Simulation summary

- monoclinic BaSrAlGa7 (Cm): MACE-MPA-0 (machine-learned potential) cell volume V 449.2 Å³, number of atoms in the cell 20
- tetragonal Y2N (I4_1/amd): DFT-PBEsol cell volume V 240.0 Å³, number of formula units Z 4, volume per atom 20.00 Å³
- trigonal Pb4Sn2STe5 (P3m1): DFT-PBEsol cell volume V 374.7 Å³, number of formula units Z 1
- tetragonal CaTi2In4 (I4/mmm): rev-vdW-DF2 cell volume V (Z = 2) 312.6 Å³
- Zr6PdIn (Pm-3): DFT (r2SCAN) cell volume V 171.0 Å³, number of atoms in the cell 8
- trigonal Hf3S5Te (P31m): vdW-DF-cx cell volume V 213.7 Å³, number of formula units Z 1
- triclinic SnGeSi2O8 (P1): rigid-ion Morse (force field) cell volume V 199.3 Å³, number of atoms in the cell 12, volume per atom 16.61 Å³
- orthorhombic Zr5Ge2Sb2 (Cmce): r²SCAN+rVV10 cell volume V (Z = 4) 762.8 Å³, volume per atom 21.19 Å³
- tetragonal SrAgTeI (P4/nmm): PBEsol+D3(BJ) cell volume V 224.7 Å³, number of atoms in the cell 8, volume per atom 28.09 Å³
- Ti2GaN (P63/mmc): DFT (r2SCAN) cell volume V (8 atoms) 103.1 Å³
- LiNbO3-type ZnGeO3: DFT-PBE cell volume V (hexagonal axes) 302.3 Å³, number of formula units Z 6
- cubic NiPt2 (Fm-3m): DFT (LDA) cell volume V (Z = 4) 177.9 Å³
- BaZnSiO4 (P63): DFT-PBE cell volume V (Z = 2) 215.9 Å³
- tetragonal Cs2SeF2Cl4 (I4/mmm): rMS-RPBEl cell volume V 639.5 Å³, number of formula units Z 2, volume per atom 35.53 Å³
- rhombohedral Zr3N4 (R3m): DFT-PBEsol cell volume V (hexagonal axes, 21 atoms) 268.8 Å³, volume per atom 12.80 Å³
- tetragonal Zr2Co (I4/mcm): r²SCAN+rVV10 cell volume V (Z = 4) 220.9 Å³
- cubic La3YAl4O12 (Im-3m): DFT-PBE cell volume V 436.4 Å³, number of formula units Z 2
- Ba2TiSiP4 (I-4): DFT (r2SCAN) cell volume V (Z = 2) 425.1 Å³, volume per atom 26.57 Å³
- hexagonal Mn4AuC2As (P-6m2): DFT (r2SCAN) cell volume V 94.57 Å³, number of atoms in the cell 8
- orthorhombic Ag5Cl3Br2 (Immm): DFT-PBEsol cell volume V 424.8 Å³, number of formula units Z 2
- cubic Tl2Nb2O7 (Fd-3m): r²SCAN+rVV10 cell volume V 1189 Å³, number of atoms in the cell 88
- tetragonal SrMg2Ni2 (I4/mmm): DFT (r2SCAN) cell volume V (10 atoms) 202.2 Å³
- monoclinic BaCuB2O5 (C2): HSE06+D3 cell volume V (Z = 2) 230.0 Å³
- tetragonal YSc3Zn4 (P4/mmm): SevenNet-0 (machine-learned potential) cell volume V 159.3 Å³, number of atoms in the cell 8, volume per atom 19.91 Å³